Simulation summary

Li2MgH4 (Cmmm) | r²SCAN+rVV10 | pressure dependence of the mean index of refraction d⟨n⟩/dP: 11.68 10⁻³ per GPa | maximum stress-optic coefficient: 18.22 per TPa | max. AOFM for longitudinal acoustic waves: 4.22 10⁻¹⁵ s³/kg | max. Brillouin FOM (n⁷p²/ρv): 395 10⁻⁹ m² s/kg
Ba(SeH)2 (P-1) | r²SCAN+rVV10 | pressure dependence of the mean index of refraction d⟨n⟩/dP: 47.85 10⁻³ per GPa | max. AOFM for longitudinal acoustic waves: 149.87 10⁻¹⁵ s³/kg | max. Brillouin FOM (n⁷p²/ρv): 1476 10⁻⁹ m² s/kg
Tl6TeI4 (P4/mnc) | r²SCAN | pressure dependence of the mean index of refraction d⟨n⟩/dP: 169.35 10⁻³ per GPa | maximum stress-optic coefficient: 102.04 per TPa | max. AOFM for longitudinal acoustic waves: 1166.81 10⁻¹⁵ s³/kg | max. Brillouin FOM (n⁷p²/ρv): 3995.6 10⁻⁹ m² s/kg
BaHI (barium hydride iodide) (P4/nmm) | GGA-PBEsol | pressure dependence of the mean index of refraction d⟨n⟩/dP: 29.59 10⁻³ per GPa | maximum stress-optic coefficient: 12.57 per TPa | max. AOFM for longitudinal acoustic waves: 45.79 10⁻¹⁵ s³/kg
Cs2HfI6 (P-3m1) | r²SCAN | pressure dependence of the mean index of refraction d⟨n⟩/dP: 130.48 10⁻³ per GPa | max. AOFM for longitudinal acoustic waves: 616.31 10⁻¹⁵ s³/kg | max. Brillouin FOM (n⁷p²/ρv): 1740.1 10⁻⁹ m² s/kg
LiSCN (lithium thiocyanate) (Pnma) | r²SCAN+rVV10 | pressure dependence of the mean index of refraction d⟨n⟩/dP: 29.42 10⁻³ per GPa | maximum stress-optic coefficient: 38.03 per TPa | max. AOFM for longitudinal acoustic waves: 35.1 10⁻¹⁵ s³/kg | max. Brillouin FOM (n⁷p²/ρv): 1726.1 10⁻⁹ m² s/kg
CsAg2PS4 (Ama2) | r²SCAN+rVV10 | pressure dependence of the mean index of refraction d⟨n⟩/dP: 20.13 10⁻³ per GPa | maximum stress-optic coefficient: 33.15 per TPa | max. AOFM for longitudinal acoustic waves: 25.2 10⁻¹⁵ s³/kg | max. Brillouin FOM (n⁷p²/ρv): 599.1 10⁻⁹ m² s/kg
LiCaN (Pnma) | r²SCAN | pressure dependence of the mean index of refraction d⟨n⟩/dP: -4.06 10⁻³ per GPa | maximum stress-optic coefficient: 18.41 per TPa | max. AOFM for longitudinal acoustic waves: 4.95 10⁻¹⁵ s³/kg | max. Brillouin FOM (n⁷p²/ρv): 612 10⁻⁹ m² s/kg
HgGeF6 (R-3) | r²SCAN | pressure dependence of the mean index of refraction d⟨n⟩/dP: 13.07 10⁻³ per GPa | maximum stress-optic coefficient: 33.7 per TPa | max. AOFM for longitudinal acoustic waves: 13.15 10⁻¹⁵ s³/kg